DFT results

crystal & space group & system & theory & remark & result & expt. \\
\hline
Ba$_{2}$Au$_{4}$SnGe$_{3}$ (barium gold tin germanide) & P$\bar{4}$m2 & - & r2SCAN & - & energy above hull 15 meV/atom; cohesive energy 3.81 eV/atom; states at Fermi level 0.40 per eV per atom; unenhanced Sommerfeld coefficient 9.5 mJ/(mol K²); density 9.83 g/cm³; formation energy with spin-orbit coupling -0.559 eV/atom & - \\
γ-TiAl & P4/mmm & - & PBEsol+DMFT & - & electronic heat capacity coefficient γ 5.434 mJ/(mol K²) & - \\
RuNi2Ga3 & P4/mmm & - & PBEsol+DMFT & - & electronic heat capacity coefficient γ 5.628 mJ/(mol K²) & - \\
Pt$_{5}$Zn$_{4}$Ga intermetallic & P4/mmm & - & r2SCAN & - & energy above hull 27 meV/atom; cohesive energy 4.33 eV/atom; states at Fermi level 0.21 per eV per atom; unenhanced Sommerfeld coefficient 5.1 mJ/(mol K²); density 15.2 g/cm³; formation energy with spin-orbit coupling -0.587 eV/atom & - \\
CaPd2AsP3 & Imm2 & - & PBEsol+DMFT & - & electronic heat capacity coefficient γ 1.113 mJ/(mol K²) & - \\
YRuGa3 & Pm-3m & - & r2SCAN & - & energy above hull 12 meV/atom; cohesive energy 4.42 eV/atom; states at Fermi level 0.33 per eV per atom; unenhanced Sommerfeld coefficient 3.95 mJ/(mol K²); density 7.63 g/cm³ & - \\
AuIn$_{2}$ intermetallic & Fm$\bar{3}$m & - & PET-OMAD-S (machine-learned potential) & - & mean linear thermal expansion coefficient at 300 K 20.71 10⁻⁶/K; mean Grüneisen parameter at 300 K 2.410; heat capacity at constant pressure at 300 K 76.71 J/(mol K); entropy at 298.15 K 142.92 J/(mol K) & - \\
DyRu2Ge2 & I4/mmm & - & r2SCAN & - & isochoric heat capacity (50 K) 37.0 J/(mol K); isochoric heat capacity (100 K) 76.5 J/(mol K); isochoric heat capacity (200 K) 107.5 J/(mol K); isochoric heat capacity (298 K) 116.5 J/(mol K); isochoric heat capacity (600 K) 122.5 J/(mol K); isochoric heat capacity (1000 K) 124.0 J/(mol K) & - \\
BaZn$_{2}$Si$_{2}$ (barium zinc silicide) & I4/mmm & - & r2SCAN & - & energy above hull 0.0 meV/atom; cohesive energy 3.22 eV/atom; states at Fermi level 0.16 per eV per atom; unenhanced Sommerfeld coefficient 1.95 mJ/(mol K²); density 5.27 g/cm³ & - \\
FeNiPt intermetallic & Imm2 & - & r2SCAN, harmonic, at constant volume & - & harmonic heat capacity at 298 K by r2SCAN 70.5 J/(mol K) & - \\
a-InAsTe (atomic ratio In:As:Te = 12:38:50) & - & - & r2SCAN+rVV10 & a learned potential made the glass & vibrational entropy at 300 K 5.54 k_B per atom; zero-point energy 21.1 meV/atom & - \\
hexagonal DyO$_{3}$H$_{3}$ & - & - & r2SCAN & - & vibrational entropy (50 K) 7.0 J/(mol K); vibrational entropy (100 K) 24.5 J/(mol K); vibrational entropy (200 K) 67.2 J/(mol K); vibrational entropy (298 K) 105.7 J/(mol K); vibrational entropy (600 K) 192.5 J/(mol K); vibrational entropy (1000 K) 265.3 J/(mol K) & DyO3H3 (amorphous): standard entropy 151 J/(mol K) \\
ScZr2Ag & Cm & - & r2SCAN & - & energy above hull 109 meV/atom; cohesive energy 4.59 eV/atom; states at Fermi level 0.80 per eV per atom; unenhanced Sommerfeld coefficient 7.52 mJ/(mol K²); density 6.42 g/cm³ & - \\
Ca$_{3}$AuGe$_{3}$ (calcium gold germanide) & C2/m & - & r2SCAN & - & energy above hull 0.0 meV/atom; cohesive energy 3.82 eV/atom; states at Fermi level 0.23 per eV per atom; unenhanced Sommerfeld coefficient 3.71 mJ/(mol K²); density 5.47 g/cm³; formation energy with spin-orbit coupling -0.780 eV/atom & - \\
LaIr$_{3}$Al$_{2}$ intermetallic & P6/mmm & - & r2SCAN & - & energy above hull 40 meV/atom; cohesive energy 6.33 eV/atom; states at Fermi level 0.58 per eV per atom; unenhanced Sommerfeld coefficient 8.22 mJ/(mol K²); density 12.14 g/cm³; formation energy with spin-orbit coupling -0.905 eV/atom & - \\
TiCo3 & P63/mmc & (0001) surface, 10.3 Å film & PBEsol+DMFT & - & electronic heat capacity coefficient γ 32.880 mJ/(mol K²) & - \\